Calculations on DyCo(CN)6·4H2O (space group Cmcm) with r2SCAN+rVV10 yield an incompressibility of 44 GPa.

With DFT-r2SCAN, we obtain for Sc2Mg3Ag2Au (space group P-4m2) a reflectivity for light of wavelength 450 nm of 46 %, a reflectivity for light of wavelength 550 nm of 50 %, a reflectivity for light of wavelength 633 nm of 52 % and a reflectivity for light of wavelength 650 nm of 53 %.

With M08-HX, we obtain for LiCa2AgCl6 (space group R3) a theoretical largest energy gap near the Fermi level of 7.842 eV and a theoretical electronic gap between occupied and empty levels of 7.842 eV.

With DFT (LDA), we obtain for a Bi-for-S substitution (Bi_{S}) (next to 3 Mo) in WMoS2Te2 (space group R3m) (1-in-8 replacement) (remark: doubtful: the moment doesn't fit the electron count, so bands are partly filled on this k-mesh) a net μ_spin per cell of 0.525 μ_B and a largest local spin magnetic moment μ_spin of 0.093 μ_B.

With r2SCAN+rVV10 with HSE06 band edges, we obtain for a Mg vacancy (V_{Mg}) in Ag2MgSiTe4 (space group I-42m) (defect formation energy minimized over growth conditions) (remark: further charges may be stable) a formation energy at the VBM for charge state +2 of 1.88 eV, a formation energy at the VBM for charge state 0 of 1.34 eV, a formation energy at the VBM for charge state -1 of 1.44 eV and a formation energy at the VBM for charge state -2 of 1.87 eV.

With r2SCAN shifted to the HSE06 gap, we obtain for NaPH2 (space group C2/c) a direct-transition absorption onset at α = 1 × 10⁴ cm⁻¹ of 3.25 eV, a theoretical optical absorption onset relative to E_g of 0.16 eV, a direct-transition absorption onset at α = 10 × 10⁴ cm⁻¹ of 3.50 eV, a direct optical absorption coefficient α at λ = 589 nm of 0.00 per μm and an ideal solar cell efficiency η (thickness L = 0.5 μm, direct absorption) of 2.4 %.

Calculations on K2GaAlSn4 (space group Cc) (temperature: 600, bands: hse06, carriers: holes, doping: 19) with perturbation theory (r2SCAN) yield an electronic contribution to the dielectric constant as entered in AMSET of 18.8.

With DFT-HSE06, we obtain for Au2AgIn (space group P4/mmm) a N(E) within ~0.2 eV of E_F of 0.287 states/eV per atom and an avg. Fermi velocity v_F of 13.01 10⁵ m/s.

Calculations on CaGe on In2AsP(110) with r2SCAN with HSE06 band edges (remark: this method failed its lab check) yield a Schottky barrier to the conduction band of -0.29 eV and a Schottky barrier to the valence band of 1.04 eV.

With HSE06 with spin–orbit coupling, we obtain for free carriers (electrons) in α-P3N5 (space group C2/c) a 300 K Seebeck coefficient when doped to 1e+18 carriers per cubic centimeter of -610 uV/K, a 300 K Seebeck coefficient when doped to 1e+19 carriers per cubic centimeter of -412 uV/K and a 300 K Seebeck coefficient when doped to 1e+20 carriers per cubic centimeter of -221 uV/K.

With HISS, we obtain for Y2ZnIn (space group P4/mmm) a min. optical phonon freq. at Γ (imag. as negative) of 107.0 cm^-1.

With r2SCAN shifted to the HSE06 gap, we obtain for YCoS3 (space group Pnma) a theoretical optical absorption onset relative to E_g of 0.17 eV, a direct-transition absorption onset at α = 10 × 10⁴ cm⁻¹ of 1.52 eV, a direct optical absorption coefficient α at λ = 589 nm of 38 per μm and an ideal solar cell efficiency η (thickness L = 0.5 μm, direct absorption) of 27.9 %.

With DFT-r2SCAN, we obtain for FeTh2Se5 (space group C2/c) a bandgap pressure coefficient α_P of -4.1 meV/GPa, a theoretical band gap volume deformation potential of 0.30 eV, a theoretical direct band gap deformation potential ∂E_g,dir/∂ln V of 0.30 eV, a d(log moment)/d(log volume) of 0.12 and a bulk modulus −V(∂P/∂V) of 74.0 GPa.

With LDA (VWN), we obtain for NbNi3 (space group Fmmm) a N(E) within ~0.4 eV of E_F of 0.522 states/eV per atom.

Calculations on RbTaSi3O9 (space group P-6c2) with DFT-r2SCAN yield a hull distance of 0.0 meV/atom, an atomization energy per atom of 6.47 eV per atom, a crystal density of 4.09 g/cm³ and a ΔE_f with SOC of -3.018 eV per atom.

With r2SCAN+U+rVV10, we obtain for Co2(SeO3)Cl2 (space group P2_1/m) a closest Se–O contact distance of 1.71 Å, a closest Co–O contact distance of 2.03 Å and a closest Co–Cl contact distance of 2.25 Å.